Computed values

The point defect N_O in MgBa3Sb2O9 in P63/mmc (6h position, fractional coordinates 0.52, 0.04, 0.25) was studied in r2SCAN with HSE06 band edges, where its no. of unpaired e⁻ (charge +1) equals 0.00, its no. of unpaired e⁻ (charge 0) equals 1 and its no. of unpaired e⁻ (charge -1) equals 0.00. Fr3AmP2O8 in P-3m1 was studied in r²SCAN, where its me* in the ab plane equals 34 m_0. beta-MoSi2 in P6222 (-1.5% uniaxial strain along [11-20]) was studied in Hartree-Fock, where its median optical transition energy E_med equals 9.864 eV. Within HSE, In2ScYN4 in P4mm is found to have a min. optical phonon freq. at Γ (imag. as negative) of 108.2 cm-1. The point defect H_i in Pd3CaBa2O6 in Fmmm (in the growth limit that most favours this defect) was studied in r2SCAN with HSE06 band edges (remark: further charges may be stable), where its formation energy ΔEf with the Fermi level at the center of the bandgap equals 1.32 eV. Within r2SCAN+U, tephroite (manganese(II) orthosilicate) is found to have an ω_max of 1018 cm-1, a highest longitudinal-optic mode frequency at the Brillouin zone centre of 1018 cm-1, a mean vibrational frequency of 402 cm-1, a Debye temp. (from avg. phonon frequency) of 772 K, a largest phonon band gap of 226 cm-1 and a zero-point energy of 74.8 meV/atom. Experimentally, it has a Debye temperature of 535.2 K (olivine, single crystal, 298 K, from elastic constants, Hill average of single-crystal constants, resonance). rubidium hexafluoroniobate in R-3 was studied in r²SCAN, where its phonon contribution to the Helmholtz free energy (T = 50 K) equals 47 meV/atom, its phonon contribution to the Helmholtz free energy (T = 100 K) equals 42 meV/atom, its phonon contribution to the Helmholtz free energy (T = 200 K) equals 23 meV/atom, its phonon contribution to the Helmholtz free energy (T = 298 K) equals -6 meV/atom, its phonon contribution to the Helmholtz free energy (T = 600 K) equals -132 meV/atom and its phonon contribution to the Helmholtz free energy (T = 1000 K) equals -356 meV/atom. Au8AgGe2 in C2/m was studied in r²SCAN, where its EFG tensor eigenvalue Vzz for Ag equals 1.99 ×10²¹ V/m², its EFG asymmetry (Ag) equals 0.57, its EFG tensor eigenvalue Vzz for Ge equals -9.21 ×10²¹ V/m², its EFG asymmetry (Ge) equals 0.44, its modulus of the germanium nuclear quadrupole coupling e²Qq/h equals 43.7 MHz and its frequency of the uppermost Ge NQR line equals 7.16 MHz. chalcopyrite InGaP2 in I-42d was studied in r2SCAN + spin-orbit coupling, where its a-axis electrical conductivity per relaxation time σ/τ of the undoped material at 900 K equals 0.00032 ×10¹⁸ per Ω m s and its σc/τ (undoped, 900 K) equals 0.00031 ×10¹⁸ per Ω m s. Zn9Pd2Zr3 in Immm was studied in r²SCAN, where its average Zr Bader charge equals 1.52 e, its average Pd Bader charge equals -0.90 e and its average Zn Bader charge equals -0.31 e. Pb3SnBr8 in R-3m was studied in r2SCAN shifted to the HSE06 gap + spin-orbit coupling, where its static refractive index n(0) equals 2.26, its high-frequency dielectric constant equals 5.11, its refractive index at 589 nm equals 2.41, its Δn(λ → ∞) equals 0.100, its birefringence (λ = 589 nm) equals 0.121 and its direct absorption onset at α = 1 μm⁻¹ equals 2.92 eV. Within r²SCAN, kotoite-type magnesium orthoborate is found to have an effective mass of electrons along the crystallographic b axis of 0.37 m_0, an electron effective mass me* along the c direction of 0.52 m_0 and an electron effective mass along the a axis of 0.53 m_0. Within r2SCAN+rVV10 and r2SCAN, alpha-potassium ditelluride is found to have a mean polar LO phonon energy of 16 meV. Within HSE, Te on As's site next to interstitial H in zinc-blende AlAs in F-43m (remark: Te_As–H_i(+2) is lower with its parts further apart) is found to have a pair binding energy for (Te_As-H_i)^+2 formed from Te_As^+1 + H_i^+1 (positive = bound) of -0.47 eV. a ZrLiSe2(0001) slab in P63/mmc was studied in r²SCAN (remark: may be polar), where its surface formation energy equals 0.84 J m-2. Li8Cu3ZnGe4 in P-43m was studied in r2SCAN+rVV10, where its minimum plasma energy over polarizations equals 5.92 eV, its intermediate principal plasma energy normalized to the largest equals 1, its α_sol (flat surface) equals 34 %, its visible light transmittance of a film 10 nm thick equals 87 %, its −ε1/ε2 at 633 nm equals 2.39 and its reflectance at 633 nm equals 71 %.